Q: What does r²SCAN + spin-orbit coupling give for electrons in Mg5CdO6 (C2/m)?
A: The highest power factor over relaxation time (300 K) is 2.4 ×10¹⁰ W/(m K² s), the highest power factor over relaxation time (600 K) is 6.7 ×10¹⁰ W/(m K² s) and the highest power factor over relaxation time (900 K) is 12 ×10¹⁰ W/(m K² s).

Task: estimate the r²SCAN + spin-orbit coupling result for holes in In2O3 (Pbcn) (remark: The undoped crystal's own electrons and holes change the coefficient by 10 μV/K or more up to 10¹⁸ per cm³ at 900 K, and the second set's often at heavier doping and lower temperature too. Those values hang on the gap, and on giving electrons and holes the same relaxation time. r2SCAN usually makes a gap too narrow. HSE06 gives these bands a gap of 2.48 eV; The holes are so heavy that they may hop rather than move in bands, which the calculation assumes).
Answer: highest power factor over relaxation time (300 K) 27 ×10¹⁰ W/(m K² s), highest power factor over relaxation time (600 K) 29 ×10¹⁰ W/(m K² s) and highest power factor over relaxation time (900 K) 29 ×10¹⁰ W/(m K² s)

Q: What does HSE06 + spin-orbit coupling give for holes in the valence band of monoclinic silver carbonate?
A: The highest power factor over relaxation time (300 K) is 18 ×10¹⁰ W/(m K² s), the highest power factor over relaxation time (600 K) is 40 ×10¹⁰ W/(m K² s) and the highest power factor over relaxation time (900 K) is 58 ×10¹⁰ W/(m K² s).

Task: estimate the r²SCAN + spin-orbit coupling result for holes in the valence band of Ba2Te3 (P-1, #2) (remark: The undoped crystal's own electrons and holes change the coefficient by 10 μV/K or more up to 10¹⁸ per cm³ at 900 K, and the second set's often at heavier doping and lower temperature too. Those values hang on the gap, and on giving electrons and holes the same relaxation time. r2SCAN usually makes a gap too narrow. HSE06 gives these bands a gap of 1.41 eV).
Answer: highest power factor over relaxation time (300 K) 15 ×10¹⁰ W/(m K² s), highest power factor over relaxation time (600 K) 34 ×10¹⁰ W/(m K² s) and highest power factor over relaxation time (900 K) 49 ×10¹⁰ W/(m K² s)

Q: What does HSE06 + spin-orbit coupling give for holes in the valence band of calcite-type gallium borate (R-3c, #167)?
A: The highest power factor over relaxation time (300 K) is 52 ×10¹⁰ W/(m K² s), the highest power factor over relaxation time (600 K) is 73 ×10¹⁰ W/(m K² s) and the highest power factor over relaxation time (900 K) is 77 ×10¹⁰ W/(m K² s).

Q: What does r²SCAN + spin-orbit coupling give for holes in the valence band of Cu3NbO4 (I-42m, #121) (remark: The undoped crystal's own electrons and holes change the coefficient by 10 μV/K or more up to 10²¹ per cm³ at 300 K, up to 10²¹ at 600 K and up to 10²¹ at 900 K, and the second set's often at heavier doping and lower temperature too. Those values, of which some even have their sign reversed, hang on the overlap, and on giving electrons and holes the same relaxation time. r2SCAN can close a real gap. HSE06 gives these bands a gap of 1.35 eV)?
A: The highest power factor over relaxation time (300 K) is 13 ×10¹⁰ W/(m K² s) and the highest power factor over relaxation time (600 K) is 3.0 ×10¹⁰ W/(m K² s).

Q: What does HSE06 + spin-orbit coupling give for holes in the valence band of Br2NbSe2 (C2/m, #12)?
A: The highest power factor over relaxation time (300 K) is 10 ×10¹⁰ W/(m K² s), the highest power factor over relaxation time (600 K) is 19 ×10¹⁰ W/(m K² s) and the highest power factor over relaxation time (900 K) is 20 ×10¹⁰ W/(m K² s).

Task: estimate the HSE06 + spin-orbit coupling result for free carriers (electrons) in HfN4Zr2 (Cmcm, #63).
Answer: highest power factor over relaxation time (300 K) 5.4 ×10¹⁰ W/(m K² s), highest power factor over relaxation time (600 K) 13 ×10¹⁰ W/(m K² s) and highest power factor over relaxation time (900 K) 22 ×10¹⁰ W/(m K² s)

Q: What does HSE06 + spin-orbit coupling give for holes in the valence band of S2Sb2Se (C2/m, #12)?
A: The highest power factor over relaxation time (300 K) is 7.5 ×10¹⁰ W/(m K² s), the highest power factor over relaxation time (600 K) is 20 ×10¹⁰ W/(m K² s) and the highest power factor over relaxation time (900 K) is 33 ×10¹⁰ W/(m K² s).

Q: What does r²SCAN + spin-orbit coupling give for holes in the valence band of As2Ba2O8Pd (C2/m, #12) (remark: The holes are so heavy that they may hop rather than move in bands, which the calculation assumes)?
A: The highest power factor over relaxation time (300 K) is 10 ×10¹⁰ W/(m K² s), the highest power factor over relaxation time (600 K) is 11 ×10¹⁰ W/(m K² s) and the highest power factor over relaxation time (900 K) is 9.7 ×10¹⁰ W/(m K² s).

Task: estimate the r²SCAN + spin-orbit coupling result for holes in Na3Sn2ClF6 (R-3c).
Answer: highest power factor over relaxation time (300 K) 27 ×10¹⁰ W/(m K² s), highest power factor over relaxation time (600 K) 47 ×10¹⁰ W/(m K² s) and highest power factor over relaxation time (900 K) 57 ×10¹⁰ W/(m K² s)

Q: What does HSE06 + spin-orbit coupling give for electrons in Sr7Sn(BO3)6 (R-3)?
A: The highest power factor over relaxation time (300 K) is 3.1 ×10¹⁰ W/(m K² s), the highest power factor over relaxation time (600 K) is 8.2 ×10¹⁰ W/(m K² s) and the highest power factor over relaxation time (900 K) is 13 ×10¹⁰ W/(m K² s).

Q: What does HSE06 + spin-orbit coupling give for free carriers (electrons) in monoclinic germanium arsenide?
A: The highest power factor over relaxation time (300 K) is 19 ×10¹⁰ W/(m K² s), the highest power factor over relaxation time (600 K) is 55 ×10¹⁰ W/(m K² s) and the highest power factor over relaxation time (900 K) is 99 ×10¹⁰ W/(m K² s).

Q: What does HSE06 + spin-orbit coupling give for free carriers (electrons) in Ag2GeO3 (silver metagermanate) (P212121, #19)?
A: The highest power factor over relaxation time (600 K) is 7.4 ×10¹⁰ W/(m K² s) and the highest power factor over relaxation time (900 K) is 13 ×10¹⁰ W/(m K² s).

Task: estimate the r²SCAN + spin-orbit coupling result for free carriers (electrons) in Bi2O10Se3 (C2/c, #15).
Answer: highest power factor over relaxation time (300 K) 4.5 ×10¹⁰ W/(m K² s), highest power factor over relaxation time (600 K) 5.6 ×10¹⁰ W/(m K² s) and highest power factor over relaxation time (900 K) 7.2 ×10¹⁰ W/(m K² s)

Q: What does HSE06 + spin-orbit coupling give for holes in the valence band of full-Heusler BiPd2Y?
A: The highest power factor over relaxation time (300 K) is 11 ×10¹⁰ W/(m K² s), the highest power factor over relaxation time (600 K) is 26 ×10¹⁰ W/(m K² s) and the highest power factor over relaxation time (900 K) is 32 ×10¹⁰ W/(m K² s).

Q: What does HSE06 + spin-orbit coupling give for electrons in Cu3PSe4 (Pmn21)?
A: The highest power factor over relaxation time (300 K) is 8.8 ×10¹⁰ W/(m K² s), the highest power factor over relaxation time (600 K) is 26 ×10¹⁰ W/(m K² s) and the highest power factor over relaxation time (900 K) is 42 ×10¹⁰ W/(m K² s).

Q: What does r²SCAN + spin-orbit coupling give for holes in SrS (Pm-3m)?
A: The highest power factor over relaxation time (300 K) is 14 ×10¹⁰ W/(m K² s), the highest power factor over relaxation time (600 K) is 42 ×10¹⁰ W/(m K² s) and the highest power factor over relaxation time (900 K) is 89 ×10¹⁰ W/(m K² s).

Task: estimate the r²SCAN + spin-orbit coupling result for electrons in PdSeO4 (C2/c) (remark: The undoped crystal's own electrons and holes change the coefficient by 10 μV/K or more up to 10¹⁸ per cm³ at 900 K, and the second set's often at heavier doping and lower temperature too. Those values hang on the gap, and on giving electrons and holes the same relaxation time. r2SCAN usually makes a gap too narrow. HSE06 gives these bands a gap of 3.26 eV).
Answer: highest power factor over relaxation time (300 K) 17 ×10¹⁰ W/(m K² s), highest power factor over relaxation time (600 K) 23 ×10¹⁰ W/(m K² s) and highest power factor over relaxation time (900 K) 24 ×10¹⁰ W/(m K² s)

Q: What does HSE06 + spin-orbit coupling give for holes in the valence band of Bi3CuS5 (C2/m, #12)?
A: The highest power factor over relaxation time (with a coefficient of at least 100 microvolt per K, 300 K) is 3.7 ×10¹⁰ W/(m K² s).

Q: What does r²SCAN + spin-orbit coupling give for holes in the valence band of ordered HfSe0.5S1.5 (P-3m1, #164) (remark: The undoped crystal's own electrons and holes change the coefficient by 10 μV/K or more up to 10¹⁸ per cm³ at 900 K, and the second set's often at heavier doping and lower temperature too. Those values hang on the gap, and on giving electrons and holes the same relaxation time. r2SCAN usually makes a gap too narrow. HSE06 gives these bands a gap of 1.44 eV)?
A: The highest power factor over relaxation time (300 K) is 14 ×10¹⁰ W/(m K² s), the highest power factor over relaxation time (600 K) is 32 ×10¹⁰ W/(m K² s) and the highest power factor over relaxation time (900 K) is 49 ×10¹⁰ W/(m K² s).

Task: estimate the r²SCAN + spin-orbit coupling result for free carriers (electrons) in Ag2BaS2Se2Sn (C2, #5) (remark: The undoped crystal's own electrons and holes change the coefficient by 10 μV/K or more up to 10¹⁸ per cm³ at 900 K, and the second set's often at heavier doping and lower temperature too. Those values hang on the gap, and on giving electrons and holes the same relaxation time. r2SCAN usually makes a gap too narrow. HSE06 gives these bands a gap of 1.10 eV).
Answer: highest power factor over relaxation time (with a coefficient of at least 100 microvolt per K, 300 K) 2.3 ×10¹⁰ W/(m K² s), highest power factor over relaxation time (with a coefficient of at least 100 microvolt per K, 600 K) 6.2 ×10¹⁰ W/(m K² s) and highest power factor over relaxation time (with a coefficient of at least 100 microvolt per K, 900 K) 12 ×10¹⁰ W/(m K² s)

Q: What does HSE06 + spin-orbit coupling give for free carriers (electrons) in InNb3O9 (P21, #4)?
A: The highest power factor over relaxation time (300 K) is 4.7 ×10¹⁰ W/(m K² s), the highest power factor over relaxation time (600 K) is 12 ×10¹⁰ W/(m K² s) and the highest power factor over relaxation time (900 K) is 18 ×10¹⁰ W/(m K² s).

Q: What does HSE06 + spin-orbit coupling give for holes in the valence band of BaHfO8P2 (C2/m, #12)?
A: The highest power factor over relaxation time (300 K) is 16 ×10¹⁰ W/(m K² s), the highest power factor over relaxation time (600 K) is 26 ×10¹⁰ W/(m K² s) and the highest power factor over relaxation time (900 K) is 29 ×10¹⁰ W/(m K² s).